Calculated properties

At the r2SCAN+U+rVV10 level, KMgNiCl6 (C2) shows an energy above hull (E_hull) of 107 meV per atom and a ρ_calc of 2.43 g/cm3.
At the PBEsol level, hexagonal lanthana (P-3m1) (-1% uniaxial strain along [11-20]) shows an avg. transverse strain εT of 0.444 %.
At the r2SCAN level, MnCrNbTe4 (Cm) shows an average volume per atom of 25.4 Å3/atom.
At the PBEsol level, LuTaO4 (I41/amd) shows a lowest optical phonon frequency at Γ (imaginary shown as negative) of 65.32 1/cm, a strong-absorption onset (α = 10 μm⁻¹) of 5.219 eV, a reflectivity at 589 nm of 13.70 %, a refractive index n (λ = 589 nm) of 2.175, an optical constant k at λ = 589 nm of 0.000 and a refractive index n (λ = 193 nm) of 2.622.
According to r2SCAN, Ca4PdN (C2/c) has an intraband plasma frequency of 2.41 eV, a Fermi-surface rms average of vF of 3.74 ×10⁵ m/s, a resistivity–mean free path product (ρλ) of 33.9 ×10⁻¹⁶ Ω m², a smallest intraband plasma frequency of 1.58 eV, a maximum Drude plasma frequency of 3.19 eV and a ρ × λ (best axis) of 21.5 ×10⁻¹⁶ Ω m².
According to r2SCAN+rVV10 with HSE06 band edges, O vacancy in C12H12CaN2O8 (P21/c) (site 4e at 0.46 0.58 0.28, in equilibrium with the phases into which the crystal would decompose) (remark: Its formation energy is below zero at every Fermi level, so either the crystal takes up this defect in bulk, or a competing phase that would limit it isn't listed) has a midgap formation energy of -1.53 eV.
At the r2SCAN level, Pd3Au4In (Immm) shows a worst-axis ρ0λ of 12.9 ×10⁻¹⁶ Ω m².
At the r2SCAN level, Ag4ZnGa3 (Immm) shows an intraband plasma frequency of 7.29 eV, a Fermi-surface rms average of vF of 11.6 ×10⁵ m/s, a resistivity–mean free path product (ρλ) of 11.3 ×10⁻¹⁶ Ω m², a smallest intraband plasma frequency of 6.83 eV, a maximum Drude plasma frequency of 7.52 eV and a ρ × λ (best axis) of 10.3 ×10⁻¹⁶ Ω m².